Simulation summary

* Mo [Im-3m], dilute P solute: r2SCAN Mo-site substitutional solution enthalpy of P -0.05 eV, Mo-site substitutional solution enthalpy of P at solute saturation 1.38 eV, relaxation volume of P on the Mo site -4.6 Å3